| formula | space group | functional | result |
|---|---|---|---|
| Sc4IrAu2Zn | R-3m | PBEsol | conventional cell volume (hexagonal axes, 24 atoms) 433.5 Å³ |
| tetragonal Ir3SnV2 | P4/mmm | r2SCAN | conventional cell volume (Z = 1) 88.56 Å³ |
| monoclinic BiSb7Te12 | C2/m | r2SCAN+rVV10 | conventional cell volume 2650 Å³; number of atoms in the cell 80; volume per atom 33.12 Å³ |
| monoclinic C6CaMg3 | Pm | r2SCAN | conventional cell volume 136.2 Å³; number of formula units Z 1; volume per atom 13.62 Å³ |